Calculated properties

With r2SCAN meta-GGA, we obtain for SrIrO₄ [C2/c] a D_calc of 6.32 g cm⁻³, a decomposition energy ΔE_d (compound minus competing phases) of 22 meV atom⁻¹ and an energy of cohesion of 5.00 eV/atom.
Calculations on Ba₄Sb₂Te [I-42d] with r²SCAN+rVV10 yield a D_calc of 5.37 g cm⁻³, a decomposition energy ΔE_d (compound minus competing phases) of -50 meV atom⁻¹ and an energy of cohesion of 4.01 eV/atom.
With r²SCAN+rVV10, we obtain for amorphous Mg50Si50 oxynitride with 20% N (remark: a learned potential made the glass) a material density of 2.844 g cm⁻³, an elastic modulus of 123.633 GPa, an average coordination number of the cations of 4.409, a bond length averaged over all bonds of 1.876 Å and a formation energy of -2.582 eV/atom.
Calculations on Ba₃Au₄Ge₄ [Immm] with r2SCAN meta-GGA yield a D_calc of 8.78 g cm⁻³.
With r²SCAN+rVV10, we obtain for amorphous SiO₂-Y₂O₃-Al₂O₃ (molar ratio 78.8:14.5:6.7) (remark: a learned potential made the glass) a material density of 3.11 g cm⁻³.
With r²SCAN+rVV10, we obtain for amorphous ZnO-Ga₂O₃-SnO₂ (molar ratio 58.3:19:22.6) (remark: a learned potential made the glass) a material density of 5.725 g cm⁻³, an elastic modulus of 105.611 GPa, an average coordination number of the cations of 4.700, a bond length averaged over all bonds of 1.983 Å and a formation energy of -1.756 eV/atom.
With r2SCAN meta-GGA, we obtain for BeSnAsP [Cc] a D_calc of 4.61 g cm⁻³, a decomposition energy ΔE_d (compound minus competing phases) of 5 meV atom⁻¹ and an energy of cohesion of 3.60 eV/atom.
Calculations on amorphous Si68Al19Zr13 oxide with r²SCAN+rVV10 (remark: a learned potential made the glass) yield a material density of 2.690 g cm⁻³, an elastic modulus of 70.110 GPa, an average coordination number of the cations of 4.191, a bond length averaged over all bonds of 1.718 Å and a formation energy of -3.053 eV/atom.